First-principles data

LaCdPSe (R-3m) / PBEsol / E$_f$ -1.04 eV/atom
anti-Ruddlesden–Popper Ca4As2O (I4/mmm) / HSE06 / theoretical energy band gap 1.94 eV
wurtz-stannite GaCd$_2$AgS$_4$ / r2SCAN / refractive index for light polarized along the a axis 2.390 / refractive index for light polarized along the b axis 2.376 / n$_c$ 2.408
Al$_2$La$_2$Se$_3$S (Pm, monoclinic) / AM05 / effective mass of electrons 0.62 m_0